First-principles data

DFT (r2SCAN) run on ScCu2Zn (P63/mmc) finished: conventional cell volume = 120.4 Å³, number of formula units Z = 2
r2SCAN+U+rVV10 run on V2F7 (P2_1/c) finished: conventional cell volume (36 atoms) = 468.7 Å³
PET-OMAD-S (machine-learned potential) run on InBAsSb (R3m) finished: conventional cell volume (hexagonal axes) = 273.4 Å³, number of atoms in the cell = 12
DFT (r2SCAN) run on LaRuC2 (P41) finished: conventional cell volume = 240.3 Å³, number of formula units Z = 4
r2SCAN+rVV10 run on MoRuBe (Pnma) finished: conventional cell volume (12 atoms) = 146.2 Å³
PET-OMAD-S (machine-learned potential) run on Cs2YAsSe (P-6m2) finished: conventional cell volume (Z = 1) = 216.8 Å³
DFT (r2SCAN) run on CsRbCa2Bi2 (P4mm) finished: conventional cell volume = 266.5 Å³, number of formula units Z = 1
DFT (PBE) run on GaAl5Sb2As4 (Pmm2) finished: conventional cell volume = 307.5 Å³, number of formula units Z = 1